First-principles data

According to r²SCAN, BaMg2Ni (Cmcm) has an unscreened free-carrier plasma energy ħω_p of 3.59 eV, a minimum unscreened plasma energy over polarizations of 2.85 eV, a lowest plasmon energy ħω_pl of 9.13 eV, a Q_LSP (−ε′/ε″) at 633 nm of 0.34, a percentage of solar radiation absorbed by an opaque slab of 38 % and a fraction of daylight transmitted by a 10-nm-thick film of 30 %.